GaVSe4 [Pnc2, #30]; DFT-PBEsol; unit-cell volume: 242.6 Å³; number of formula units Z: 2; volume per atom: 20.22 Å³